Simulation summary

Calculations on La3Mg2N4 (R-3m) with r²SCAN+rVV10 yield a transparency bandwidth above the lowest plasmon energy of 0.85 eV, a width of the hyperbolic energy window of 0.69 eV, a CIELAB chroma C*ab of 16, a lightness index L* of 44, an a* (CIE 1976 L*a*b*) of -6 and a yellowness (b*) of -15.